Calculated properties

With PBE+D3(BJ), we obtain for Hf3Se4Te4Ti in P3m1, No. 156 a cell volume V (12 atoms) of 306.0 Å³ and a volume per atom of 25.50 Å³. Calculations on CGe2Si2 in Imm2, No. 44 with GFN1-xTB (tight binding) yield a cell volume (20 atoms) of 368.3 Å³. With PBEsol, we obtain for Cu3BiS4 in Pmn21 a volume of the conventional unit cell of 313.6 Å³ and a number of formula units Z of 2. With PET-OMat-S (machine-learned potential), we obtain for AgAl in I41/amd, No. 141 a cell volume V (8 atoms) of 135.5 Å³ and a volume per atom of 16.93 Å³. With LDA, we obtain for SrMgPt2Sn in I-4m2 a volume of the unit cell (10 atoms) of 214.1 Å³ and a volume per atom of 21.41 Å³. With r²SCAN+rVV10, we obtain for InRb2Se4Tl in I-4, No. 82 a volume of the conventional unit cell (16 atoms) of 536.6 Å³ and a volume per atom of 33.54 Å³. With PBE, we obtain for Si5C2N4 in P31m a cell volume (Z = 1) of 120.0 Å³. Calculations on C38H30CuN4O4 in P-1, No. 2 with r²SCAN+rVV10 yield a cell volume V of 706.9 Å³, a number of atoms in the cell of 77 and a volume per atom of 9.180 Å³.